Computed values

According to r²SCAN with spin–orbit coupling, ThOs4As12 (space group Im-3) (remark: The undoped crystal's own electrons and holes change the coefficient by 10 μV/K or more up to 10¹⁸ per cm³ at 600 K and up to 10¹⁹ at 900 K, and the second set's often at heavier doping and lower temperature too. Those values hang on the gap, and on giving electrons and holes the same relaxation time. r2SCAN usually makes a gap too narrow. HSE06 gives these bands a gap of 0.65 eV) has a undoped carriers of each sign (300 K) of 1.3e+15 per cm³, a undoped carriers of each sign (600 K) of 6.6e+17 per cm³ and a undoped carriers of each sign (900 K) of 7.1e+18 per cm³.
According to HSE06 with spin–orbit coupling, Ba₂ZnBi₂ (space group #72) has a undoped carriers of each sign (300 K) of 3.5e+19 per cm³, a undoped carriers of each sign (600 K) of 5.8e+19 per cm³ and a undoped carriers of each sign (900 K) of 9.1e+19 per cm³.
According to r²SCAN with spin–orbit coupling, Ag2In2SeS3 (space group C2) (remark: The undoped crystal's own electrons and holes change the coefficient by 10 μV/K or more up to 10¹⁹ per cm³ at 900 K, and the second set's often at heavier doping and lower temperature too. Those values hang on the gap, and on giving electrons and holes the same relaxation time. r2SCAN usually makes a gap too narrow. HSE06 gives these bands a gap of 1.36 eV) has a undoped carriers of each sign (600 K) of 1.5e+16 per cm³ and a undoped carriers of each sign (900 K) of 3.7e+17 per cm³.
According to r²SCAN with spin–orbit coupling, ErBi (space group Fm-3m) (remark: The undoped crystal's own electrons and holes change the coefficient by 10 μV/K or more up to 10²¹ per cm³ at 300 K, up to 10²¹ at 600 K and up to 10²¹ at 900 K, and the second set's often at heavier doping and lower temperature too. Those values, of which some even have their sign reversed, hang on the overlap, and on giving electrons and holes the same relaxation time. r2SCAN can close a real gap. In the DFT code and without spin-orbit coupling, HSE06 gives these bands no gap) has a undoped carriers of each sign (300 K) of 6.4e+20 per cm³, a undoped carriers of each sign (600 K) of 6.5e+20 per cm³ and a undoped carriers of each sign (900 K) of 6.8e+20 per cm³.
At the HSE06 with spin–orbit coupling level, cubic perovskite CsSnCl₃ shows a undoped carriers of each sign (600 K) of 1.7e+15 per cm³ and a undoped carriers of each sign (900 K) of 5e+16 per cm³.
According to HSE06 with spin–orbit coupling, Sc₂Se₃ (space group #12) has a undoped carriers of each sign (600 K) of 2.8e+14 per cm³ and a undoped carriers of each sign (900 K) of 3.3e+16 per cm³.
According to r²SCAN with spin–orbit coupling, Ag₂CrO₄ (space group #227) (remark: The undoped crystal's own electrons and holes change the coefficient by 10 μV/K or more up to 10¹⁸ per cm³ at 900 K, and the second set's often at heavier doping and lower temperature too. Those values hang on the gap, and on giving electrons and holes the same relaxation time. r2SCAN usually makes a gap too narrow. HSE06 gives these bands a gap of 2.42 eV) has a undoped carriers of each sign (900 K) of 1.4e+17 per cm³.
At the r²SCAN with spin–orbit coupling level, Cu₂ZnSnSe₂S₂ (space group #42) (remark: The undoped crystal's own electrons and holes change the coefficient by 10 μV/K or more up to 10¹⁸ per cm³ at 300 K, up to 10¹⁹ at 600 K and up to 10²⁰ at 900 K, and the second set's often at heavier doping and lower temperature too. Those values, of which some even have their sign reversed, hang on the gap, and on giving electrons and holes the same relaxation time. r2SCAN usually makes a gap too narrow. HSE06 gives these bands a gap of 0.82 eV) shows a undoped carriers of each sign (300 K) of 2.2e+17 per cm³, a undoped carriers of each sign (600 K) of 3.2e+18 per cm³ and a undoped carriers of each sign (900 K) of 1.4e+19 per cm³.
At the HSE06 with spin–orbit coupling level, Al₂SiSe (space group #122) shows a undoped carriers of each sign (900 K) of 2.6e+15 per cm³.
According to HSE06 with spin–orbit coupling, Cu₂CdSnSe₂S₂ (space group #42) has a undoped carriers of each sign (600 K) of 5.8e+15 per cm³ and a undoped carriers of each sign (900 K) of 1.8e+17 per cm³.
At the r²SCAN with spin–orbit coupling level, Ru₄Al₃B₂ (space group #123) (remark: The undoped crystal's own electrons and holes change the coefficient by 10 μV/K or more up to 10²¹ per cm³ at 300 K, up to 10²¹ at 600 K and up to 10²¹ at 900 K, and the second set's often at heavier doping and lower temperature too. Those values hang on the overlap, and on giving electrons and holes the same relaxation time. r2SCAN can close a real gap. HSE06 gives these bands no gap) shows a undoped carriers of each sign (300 K) of 4.2e+21 per cm³, a undoped carriers of each sign (600 K) of 4.1e+21 per cm³ and a undoped carriers of each sign (900 K) of 4.2e+21 per cm³.
According to r²SCAN with spin–orbit coupling, Cu₂MoTe₄ (space group #121) (remark: The undoped crystal's own electrons and holes change the coefficient by 10 μV/K or more up to 10¹⁹ per cm³ at 600 K and up to 10²⁰ at 900 K, and the second set's often at heavier doping and lower temperature too. Those values hang on the gap, and on giving electrons and holes the same relaxation time. r2SCAN usually makes a gap too narrow. HSE06 gives these bands a gap of 0.71 eV) has a undoped carriers of each sign (300 K) of 9.4e+15 per cm³, a undoped carriers of each sign (600 K) of 2.2e+18 per cm³ and a undoped carriers of each sign (900 K) of 2e+19 per cm³.